[r²SCAN] monoclinic Sr2CdWO6: electron polaron level below the CBM = 1.48 eV, energy gain on self-trapping of an excess electron = 0.54 eV